Calculated properties

formula & space group & theory & remark & result \\
\hline
Cu$_{3}$Mn$_{2}$Ge & P6$_{3}$/mmc, hexagonal & WC & not the ground state & conventional cell volume 155.4 Å³; number of formula units Z 2 \\
SiGa & I-4m2, tetragonal & DFT (PBEsol) & - & cell volume (Z = 2) 66.17 Å³; volume per atom 16.54 Å³ \\
AuLaNaSb & F-43m, cubic & SCAN & - & conventional cell volume 421.6 Å³; number of formula units Z 4 \\
ScCuOS & R3m, rhombohedral & DFT (PBEsol) & - & unit-cell volume (hexagonal axes, Z = 3) 172.7 Å³ \\
CrOSe & C2/m, monoclinic & r2SCAN meta-GGA & - & unit-cell volume 186.6 Å³; number of atoms in the cell 12 \\
Sr$_{3}$GeSe$_{4}$ & I-43m, cubic & r2SCAN+rVV10 & - & cell volume 1832 Å³; number of formula units Z 8 \\
Mo$_{2}$Ta & P-3m1, trigonal & DFT (PBEsol) & - & volume of the conventional unit cell (Z = 1) 47.98 Å³ \\
Sr$_{2}$K$_{2}$Ge$_{2}$O$_{7}$ & P-3, trigonal & r2SCAN meta-GGA & - & cell volume (Z = 1) 234.2 Å³ \\
Rb2CoBi2 & Cmcm & DFT (PBE) & - & cell volume V (20 atoms) 756.0 Å³ \\
TaAs & P-6m2 & r2SCAN meta-GGA & - & unit cell volume 34.70 Å³; number of atoms in the cell 2 \\
Pd$_{3}$K$_{2}$S$_{4}$ & Fmmm, orthorhombic & r2SCAN meta-GGA & - & volume of the unit cell 848.5 Å³; number of formula units Z 4 \\
Ba3Mg4Ga4 & I4/mmm & r2SCAN meta-GGA & - & unit-cell volume (Z = 2) 624.1 Å³ \\